Computed values

When Ga4SSe3Te2 (No. 160) is calculated with r²SCAN+D3(BJ), the cell volume (hexagonal axes, 30 atoms) is 688.7 Å³.